Simulation summary

Within r²SCAN+rVV10, Rb$_{2}$HgAuI$_{6}$ (C2/m, No. 12) is found to have a modulus of the Au atomic spin moment with SO coupling of 0.20 Bohr magnetons.
Within r²SCAN+rVV10, rhombohedral Ca$_{2}$PI (10$\bar{1}$1) covered by cubic ZnSe (110) is found to have an ideal work of separation of 0.346 J/m², a shortest interatomic distance across the interface of 2.59 Å and an interface dipole barrier of -0.0277 eV.
Within DFT-r2SCAN, SrHf2Pt2 (I4/mmm) is found to have a partial DOS of Sr 4d states at E$_{F}$ per eV and Sr atom of 0.61, a partial DOS of Hf 5d states at E$_{F}$ per eV and Hf atom of 0.62 and a partial DOS of Pt 5d states at E$_{F}$ per eV and Pt atom of 0.12.
Within HSE06 with r²SCAN's spin-orbit shift, the 2D heterostructure InOBr/MoTe$_{2}$ is found to have a calculated band gap E$_{g}$ of the bottom layer of 1.37 eV and a calculated band gap E$_{g}$ of the top layer of 3.65 eV.
CaNi$_{4}$GeP$_{2}$ (P4/mmm, No. 123) was studied in DFT-HSE06, where its calculated electronic band gap equals 0.00 eV.
the orthorhombic CaCl$_{2}$ (100)/hexagonal BeO (11$\bar{2}$0) heterointerface, coincidence cell 2 was studied in r²SCAN+rVV10 with HSE06 band edges, where its valence band offset of the film with respect to the substrate equals 0.561 eV and its conduction band offset of the film with respect to the substrate equals -1.99 eV.
ordered Mg$_{0.5}$Zn$_{0.5}$O (P$\bar{6}$m2, No. 187) (pressure: 4 GPa) was studied in SevenNet-l3i5+D3(BJ) (machine-learned potential), where its volume per atom equals 11.0 Å³/atom.
Within DFT-r2SCAN, Sc$_{4}$GeBiSe$_{2}$ (P2/m, No. 10) is found to have a DOS at the Fermi level (SOC included) of 0.31 per eV per atom.